{"compound": "Ti5NbC6", "space_group": "C2/m", "method": "r2SCAN", "cell volume V (Z = 2) [Å³]": 247.9}
{"compound": "tetragonal NaAlGe", "space_group": "#129", "method": "SevenNet-l3i5 (machine-learned potential)", "unit cell volume (Z = 2) [Å³]": 129.7}
{"compound": "orthorhombic Pb2AsP", "space_group": "#38", "method": "PBEsol", "volume of the unit cell [Å³]": 614.4, "number of formula units Z": 6}
{"compound": "cubic AlFe2Si", "space_group": "#225", "method": "PET-OMat-S (machine-learned potential)", "unit cell volume [Å³]": 176.0, "number of atoms in the cell": 16, "volume per atom [Å³]": 11.00}
{"compound": "rock salt TaC", "space_group": "#225", "method": "PBEsol", "conventional cell volume [Å³]": 87.46, "number of formula units Z": 4}
{"compound": "Ti4Zn", "space_group": "I4/mmm", "method": "HSE06", "remark": "doubtful: it relaxed to a cell whose proportions differ from the given one's by over 8%", "cell volume V (10 atoms) [Å³]": 166.8}
{"compound": "BPSe4", "space_group": "I-4", "method": "PBEsol", "volume of the unit cell (Z = 2) [Å³]": 267.9}
{"compound": "tetragonal NaLiTe", "space_group": "#129", "method": "r2SCAN", "cell volume (6 atoms) [Å³]": 150.0}
{"compound": "zeta-Nb4C3", "method": "MEAM (force field)", "cell volume V (hexagonal axes) [Å³]": 270.8, "number of atoms in the cell": 21, "volume per atom [Å³]": 12.90}
{"compound": "rhodochrosite (MnCO3)", "space_group": "R-3c", "method": "PBEsol", "remark": "not the ground state", "conventional cell volume (hexagonal axes, 30 atoms) [Å³]": 303.0}
{"compound": "monoclinic BaFeN3", "space_group": "#12", "method": "r2SCAN", "cell volume V [Å³]": 379.5, "number of formula units Z": 4}
{"compound": "monoclinic CuAlI3Br", "space_group": "#8", "method": "PBE+D3(BJ)", "cell volume V [Å³]": 352.6, "number of formula units Z": 2}